DFT results

Na₂LiNi₃O₆ (sodium lithium nickel oxide) in P1̄
functional: GGA-PBEsol
remark: other calculations of this phase find no net moment
total spin moment: 3.0 μB/formula unit

Mg2SI2 in P3m1
functional: r2SCAN+D3
total spin moment: 0.00 μB/formula unit